{"compound": "YVO₃", "space_group": "C2/c, #15", "method": "r²SCAN+U", "C46 [GPa]": -7.5}